Calculated properties

## ZrTe5 (Cmcm)
PET-MAD-S 1.6+D3(BJ) (machine-learned potential) results
cell volume V: 798.1 Å³
number of atoms in the cell: 24

## La4O4TeSe (P4/mmm)
r2SCAN meta-GGA results
cell volume V (Z = 1): 215.8 Å³